Simulation summary

MgIr3 (Imm2); r2SCAN; volumetric mass density 17.34 g cm⁻³; signed distance to the hull of all other phases (positive above) -24 meV/atom; energy of cohesion 6.05 eV/atom; N(E_F) 0.43 per eV per atom
half-Heusler BiMgLi; r2SCAN and r2SCAN+rVV10; maximum polar-mode LO frequency ω_LO 279 cm⁻¹
NiU2Sb4 (P-4m2); r2SCAN+rVV10; magnetic moment 0.00 μB per atom
V3C2 (Cmcm); r2SCAN; unscreened intraband plasma energy 3.82 eV; lowest of the three principal unscreened plasma energies 3.37 eV; first (lowest) plasmon energy 11.31 eV; solar absorptivity of the opaque material 41 %; visible light transmittance of a 10 nm film 19 %; hyperbolic window width 0.00 eV
Li2SnF6 (P-31m); r2SCAN shifted to the HSE06 gap; refractive index extrapolated to infinite wavelength 1.46; high-frequency relative permittivity 2.12; n at 589 nm 1.46; static electronic birefringence 0.001; birefringence (λ = 589 nm) 0.001; ν_d 94
La2Ru2Al2C (C2/m); PET-OMat-S (machine-learned potential) (remark: without LO-TO splitting); highest Γ-point phonon frequency 816 cm⁻¹
Sn4Cu3PdLa2 (C222); HSE06; density of states within about 0.4 eV of the Fermi energy 0.356 states/eV per atom
ordered Mg0.5Cd0.5S (P-4m2); r2SCAN; bulk/shear modulus ratio 3.18; longitudinal sound velocity 4.95 km/s; transverse sound velocity 2.33 km/s; Debye sound velocity v_D 2.62 km/s; Debye temperature 271 K; minimum lattice thermal conductivity 0.64 W m-1 K-1
BeNaAs (P-6m2); r2SCAN; min. optical phonon freq. at Γ (imag. as negative) 127.4 cm⁻¹
AlAuV4C2 (P-6m2); HSE06; K_0 204 GPa
ZnNi5Fe4 (Pmmm); r2SCAN; ρλ product along the least favorable axis 16.5 ×10⁻¹⁶ Ω m²; spin polarization of the current 51 %
BiCdSe2I (C2/m), at 300 K; r2SCAN+rVV10; κ_lat (a axis) 0.57 W m-1 K-1; LTC along the b-axis 0.95 W m-1 K-1; c-axis phonon thermal conductivity k_ph 0.52 W m-1 K-1
ordered Hf0.5Ti0.5Nb3 (Cmmm); r2SCAN; K_0 152 GPa
CaMgGe (P4/nmm); r2SCAN; K_0 50 GPa
IrBiSr2O6 (R-3), 193Ir Mössbauer spectrum; r2SCAN; isomeric shift of iridium referred to Ir metal -0.22 mm/s
SnCa2SrSe4 (P2/m); r2SCAN+rVV10; formation energy -1.84 eV/atom
SnTiS3 (Pnma); r2SCAN+rVV10 shifted to the HSE06 gap; theoretical absorption onset energy minus bandgap 0.21 eV; lowest photon energy with direct absorption coefficient α_dir ≥ 10 μm⁻¹ 1.73 eV; direct absorption coefficient at 589 nm 40 per μm; η_max of an ideal 0.5 μm thick solar cell (direct transitions only) 23.3 %
Pt4NiCo3 (P1); PBEsol; magnetic moment 0.97 μB per atom
CoLi2Na2TeO6 (C2); r2SCAN+U; E_hull 1 meV/atom; volumetric mass density 4.53 g cm⁻³; ΔE_f with SOC -1.791 eV/atom
rutile platinum dioxide, free holes; r2SCAN+SOC (remark: The undoped crystal's own electrons and holes change the coefficient by 10 μV/K or more up to 10²¹ per cm³ at 300 K, up to 10²¹ at 600 K and up to 10²¹ at 900 K, and the second set's often at heavier doping and lower temperature too. Those values, of which some even have their sign reversed, hang on the overlap, and on giving electrons and holes the same relaxation time. r2SCAN can close a real gap. HSE06 gives these bands a gap of 0.74 eV); 300 K Seebeck coefficient when doped to 1e+18 carriers per cubic centimeter -30 μV K⁻¹; 300 K Seebeck coefficient when doped to 1e+19 carriers per cubic centimeter -30 μV K⁻¹; 300 K Seebeck coefficient when doped to 1e+20 carriers per cubic centimeter -29 μV K⁻¹; 300 K Seebeck coefficient when doped to 1e+21 carriers per cubic centimeter -5 μV K⁻¹
FeCaTeO6 (P312); HSE06; max. abs. magnetic moment per Fe atom (within atomic spheres) 3.36 μB; max. abs. magnetic moment per O atom (within atomic spheres) 0.11 μB
(H3O)2LiTiF6 (C2/m); HSE06; theoretical E_g 3.55 eV
NbAlBaO5 (C2/c), K_{Ba}; r2SCAN with HSE06 band edges (remark: further charges may be stable); unpaired-electron count n_unp at a net charge of 0 1; unpaired-electron count n_unp at a net charge of -1 0.00
Zn3W4Zr2C3 (C2/c); r2SCAN; mean Bader atomic volume of zirconium 14.3 Å3; mean Bader atomic volume of tungsten 15.1 Å3; mean Bader atomic volume of zinc 15.9 Å3; mean Bader atomic volume of carbon 10.1 Å3